Simulation summary

formula; symmetry; functional; result
tetragonal RhRbF4; I4/mcm; r²SCAN; unit cell volume (Z = 4) 372.2 Å³
monoclinic TlSbBr4; P2/c; PBE; "unit-cell volume 478.0 Å³; number of formula units Z 2"
monoclinic ZnSrB2O5; C2; SevenNet-0+D3(BJ) (machine-learned potential); unit-cell volume (18 atoms) 214.3 Å³
stannite SnCdCu2S4; I-42m; PBEsol; "unit cell volume (16 atoms) 331.1 Å³; volume per atom 20.69 Å³"
tetragonal TiHfPbCaO6; P-42_1m; PBE; "volume of the unit cell 255.9 Å³; number of formula units Z 2; volume per atom 12.79 Å³"
tetragonal TaCs3O8; I-42m; MACE-MPA-0 (machine-learned potential); volume of the conventional unit cell (Z = 2) 479.5 Å³
MnC2O6; P21/c; PBE+D3(BJ); unit-cell volume (Z = 2) 252.5 Å³
trigonal Zn2AgSrSi2; P-3m1; r²SCAN; "unit cell volume 117.0 Å³; number of atoms in the cell 6"
monoclinic SnH2·NH3·H2O; P2_1; r2SCAN+rVV10; "conventional cell volume 212.0 Å³; number of formula units Z 2"
tetragonal PtRuZrSc; I-4m2; PBEsol; "cell volume 136.5 Å³; number of formula units Z 2"
kesterite ZnCu2GeS4; I-4; PBE0; "conventional cell volume 302.1 Å³; number of atoms in the cell 16; volume per atom 18.88 Å³"
tetragonal ZnBe3O4; I-42m; PBEsol; "conventional cell volume 127.3 Å³; number of formula units Z 2; volume per atom 7.957 Å³"
monoclinic Sn2MnIn2S6; C2/m; PBEsol; "unit cell volume 484.9 Å³; number of formula units Z 2"
Gd2IrO5; C2/m; r²SCAN; "volume of the conventional unit cell 444.5 Å³; number of formula units Z 4"
Heusler TiCo2Al; Fm-3m; r²SCAN; "conventional cell volume 195.0 Å³; number of atoms in the cell 16"
zinc blende TaC; -; PBEsol; "volume of the conventional unit cell 110.2 Å³; number of formula units Z 4"
3C-AlN; -; AM05; "unit-cell volume 84.34 Å³; number of atoms in the cell 8"
In2NBi; P4/nmm; SevenNet-l3i5 (machine-learned potential); unit cell volume (8 atoms) 181.8 Å³
trigonal Zn3CdMg2O6; P31m; PBEsol; volume of the unit cell (Z = 1) 149.1 Å³
tetragonal CoHfGe2; P4/nmm; vdW-DF2; "volume of the conventional unit cell 137.9 Å³; number of formula units Z 2; volume per atom 17.23 Å³"
tetragonal ZnLa2Mg; P4/mmm; r²SCAN; "unit-cell volume 115.4 Å³; number of formula units Z 1; volume per atom 28.85 Å³"
monoclinic ScAgBaSe3; P2_1/m; r2SCAN+rVV10; unit cell volume (12 atoms) 306.4 Å³
MgSbSe2I; C2/m; PBEsol; "unit cell volume (20 atoms) 537.2 Å³; volume per atom 26.86 Å³"
rhombohedral Co5U; R-3m; r²SCAN; unit-cell volume (hexagonal axes, 54 atoms) 709.0 Å³